{"compound": "KBi3O4Br2", "space_group": "No. 38", "method": "DFT-r2SCAN", "elastic constant (C11) [GPa]": 124, "elastic constant (C12) [GPa]": 27.8, "elastic constant (C13) [GPa]": 21.5, "elastic constant (C22) [GPa]": 123, "elastic constant (C23) [GPa]": 21.8, "elastic constant (C33) [GPa]": 45.7}
{"compound": "CaSc3Se4 (calcium scandium selenide)", "space_group": "No. 65", "method": "DFT-r2SCAN", "mean Bader charge (Ca) [e]": 1.40, "mean Bader charge (Sc) [e]": 1.60, "mean Bader charge (Se) [e]": -1.55}